Simulation summary

CuAgP<sub>4</sub> (space group #7)
functional: r²SCAN
unit cell volume (12 atoms): 212.6 Å³

Nb<sub>3</sub>Co<sub>2</sub>Ga (space group #227)
functional: GGA-PBE
unit cell volume (Z = 16): 1439 Å³

HfSeBr<sub>2</sub> (space group #160)
functional: HSE
unit cell volume (hexagonal axes, 12 atoms): 389.0 Å³

ZnWN<sub>2</sub> (space group #160)
functional: r²SCAN
unit cell volume (hexagonal axes): 125.9 Å³
number of formula units Z: 3